formula  symmetry  theory  calculated absorption onset energy minus bandgap [eV]  direct-transition absorption onset at α = 10 × 10⁴ cm⁻¹ [eV]  α_dir(589 nm) [per μm]  limiting efficiency of a 0.5-micrometre-thick solar cell based on the direct absorption spectrum [%]
C14H10ClN3Pt  C2/c  r2SCAN+rVV10 shifted to the HSE06 gap  0.03  2.69  0.00  8.3